r2SCAN gives ScPdGa4 (Cmcm) a volume of the conventional unit cell of 408.7 Å³ and a number of atoms in the cell of 24.
r²SCAN+U predicts that C-type CrO₉P₃ has a volume of the conventional unit cell of 1863 Å³ and a number of atoms in the cell of 156.
r2SCAN gives MgPtRhSc (F4̄3m) a unit-cell volume (Z = 4) of 256.5 Å³.
MACE-MPA-0 (machine-learned potential) predicts that S (P3₁21) (remark: doubtful: it relaxed to a cell whose proportions differ from the given one's by over 8%) has a unit cell volume (3 atoms) of 112.2 Å³ and a volume per atom of 37.39 Å³.
r2SCAN gives Na₃SSbSe₃ (R3m) a unit cell volume (hexagonal axes, 24 atoms) of 618.3 Å³ and a volume per atom of 25.76 Å³.
PBEsol gives Ag₄F₃H (Pm3̄m) a cell volume V of 110.7 Å³ and a number of formula units Z of 1.
r2SCAN gives B₂MgS₄ (I4/m) a cell volume (Z = 2) of 243.6 Å³.
PET-OMat-S (machine-learned potential) gives MgP₂Zn₂ (P3̄m1) a unit cell volume of 88.22 Å³ and a number of formula units Z of 1.
PET-OMAD-S (machine-learned potential) predicts that LiSb₄Y₂ (P4̄m2) has a volume of the unit cell of 173.2 Å³ and a number of formula units Z of 1.
PET-MAD-S 1.6 (machine-learned potential) predicts that Mg6Zn5In (Imm2) has a conventional cell volume of 460.9 Å³ and a number of atoms in the cell of 24.
r2SCAN gives CoIr₂PtSi₄ (Pm) a volume of the unit cell (Z = 1) of 110.5 Å³.
r2SCAN predicts that AlCa₂Cu (Amm2) has a unit cell volume (8 atoms) of 211.1 Å³.
HSE12 predicts that Ge₂RuTa₂ (P4/mbm) has a volume of the conventional unit cell (Z = 2) of 157.4 Å³.
LDA predicts that Al₃AuCo (P3m1) has a unit cell volume of 73.60 Å³ and a number of atoms in the cell of 5.
r2SCAN gives NiTiZr (P4/nmm) a unit cell volume (6 atoms) of 98.66 Å³.
HSE06+D3 gives SnSe5 (C2/m) a unit cell volume of 305.3 Å³, a number of formula units Z of 2 and a volume per atom of 25.44 Å³.
PBEsol gives Fe2Ni12AlGa (I4/mmm) a unit cell volume of 344.8 Å³ and a number of formula units Z of 2.
r2SCAN predicts that Sr4In3Sn (Pmm2) has a unit cell volume of 286.8 Å³ and a number of formula units Z of 1.
LDA gives hcp Ag (P6₃/mmc) a unit-cell volume (2 atoms) of 32.21 Å³.
PBEsol predicts that SnSi2Ge3 (Imm2) has a volume of the conventional unit cell of 280.6 Å³ and a number of atoms in the cell of 12.
r²SCAN+rVV10 predicts that Br₂NiS₂Se₄ (P1̄) has a unit cell volume (Z = 1) of 227.4 Å³.
LAK predicts that NaCuBi2O2Se2 (P-4m2) has a unit cell volume of 155.6 Å³, a number of atoms in the cell of 8 and a volume per atom of 19.45 Å³.
PET-OMat-S (machine-learned potential) predicts that wurtzite CdS (P6₃mc) has a volume of the conventional unit cell of 104.7 Å³, a number of atoms in the cell of 4 and a volume per atom of 26.17 Å³.
r2SCAN predicts that Sb₂Te₃Y₄ (P4̄3m) has a cell volume V (9 atoms) of 370.1 Å³ and a volume per atom of 41.13 Å³.
PBE+D3(BJ) predicts that Bi₅SbSe₆ (P3m1) has a unit-cell volume of 344.2 Å³, a number of atoms in the cell of 12 and a volume per atom of 28.69 Å³.
r2SCAN gives Tb2PbTe (R-3m) a volume of the unit cell (hexagonal axes) of 368.2 Å³ and a number of formula units Z of 3.
PET-OMAD-S (machine-learned potential) predicts that Ta3Al (Cmcm) has a conventional cell volume of 273.1 Å³ and a number of atoms in the cell of 16.
r2SCAN predicts that CoOs3Si4 (Im-3m) has a volume of the conventional unit cell (16 atoms) of 197.1 Å³.
PBEsol predicts that BiPt₂SbY₂ (R3m) has a cell volume V (hexagonal axes) of 429.1 Å³ and a number of atoms in the cell of 18.
r2SCAN gives Al₁₂Co₁₆LiNaSi₄Sr₄ (P4/mmm) a volume of the conventional unit cell (38 atoms) of 602.7 Å³ and a volume per atom of 15.86 Å³.
SevenNet-l3i5 (machine-learned potential) predicts that BaHf₂O₆Sr (P4/mmm) has a unit-cell volume of 145.2 Å³ and a number of formula units Z of 1.
PBEsol+D3(BJ) predicts that alpha-HgS has a volume of the unit cell (6 atoms) of 129.1 Å³.